At the PET-MAD-S 1.6 (machine-learned potential) level, Ga3PAsSb (P3m1) (P3m1 order with 8% unlike pairs) shows an energy relative to the P3m1 ordering with 33% unlike pairs of 1.910 meV per atom.
At the HSE level, FeCoRuGe (P3m1, #156) (P3m1 atomic arrangement with 67% mixed pairs) (remark: doubtful: it includes the strain energy of another functional's geometry) shows an energy relative to the P3m1 ordering with 33% unlike pairs of -4.456 meV per atom.